When Mg4Pd2AgAu (R-3m) is calculated with DFT-r2SCAN, the electronic density of states N(EF) with SO coupling is 0.33 per eV per atom.
We ran DFT-HSE06 on Ca3Al2N4 (P2_1/c, #14) and found that its high-frequency dielectric constant is 4.83, its refractive index (RI) is 2.20, its optical birefringence is 0.046, its below-gap reflectance is 0.140 and its electronic contribution to the polarizability is 16.3 Å³ per formula unit.
When electrons in defect chalcopyrite cadmium gallium selenide is calculated with r²SCAN + SOC, the maximum S²σ/τ at 300 K is 1.7 ×10¹⁰ W/(m K² s), the maximum S²σ/τ at 600 K is 4.6 ×10¹⁰ W/(m K² s) and the maximum S²σ/τ at 900 K is 8.5 ×10¹⁰ W/(m K² s).
We ran the study of doping limits (r²SCAN+rVV10, against HSE06's band edges) on Cu2CdSnTe2S2 (Fmm2, #42) and found that its CBM energy minus n-type Fermi-level pinning energy is 0.16 eV, its p-type Fermi-level pinning energy above the valence-band maximum is -0.11 eV and its larger of the n-type and p-type doping limits is 0.16 eV.